At the hybrid DFT (HSE06) level, orthorhombic K2P3 (Fddd) shows a computed least direct gap of 1.65 eV. At the hybrid DFT (HSE06) level, triclinic LiCu3P8 (P-1) shows a computed least direct gap of 1.69 eV, a density of 3.72 g/cm³ and an energy above competing phases of -1 meV/atom.